SrAu (R-3m) was studied in HSE06, where its lowest q = 0 optical phonon frequency ν_opt (minus sign if imaginary) equals 39.18 cm-1.
monoclinic GaInNb₄ (C2/m) was studied in r2SCAN, where its lowest q = 0 optical phonon frequency ν_opt (minus sign if imaginary) equals 92.99 cm-1.
Within HSE06, triclinic AuCaF₅ (P-1) is found to have a lowest q = 0 optical phonon frequency ν_opt (minus sign if imaginary) of 57.22 cm-1.
orthorhombic NiMo (Pmma) (+4.5% shear strain between [001] and [100]) was studied in HSE06, where its lowest q = 0 optical phonon frequency ν_opt (minus sign if imaginary) equals 48.31 cm-1.